DFT results

PBEsol run on monoclinic Ba3MoO6 in C2/m, #12 finished: conventional cell volume (20 atoms) = 329.2 Å³, volume per atom = 16.46 Å³
rev-vdW-DF2 run on orthorhombic Hg2Zn3S4Se in Imm2, #44 finished: conventional cell volume = 463.6 Å³, number of formula units Z = 2
rev-vdW-DF2 run on rhombohedral aluminum monoselenide (AlSe) in R3m, #160 finished: volume of the unit cell (hexagonal axes) = 301.0 Å³, number of formula units Z = 6
r2SCAN+D3(BJ) run on C6N4 in P-43m finished: unit-cell volume = 128.5 Å³, number of formula units Z = 2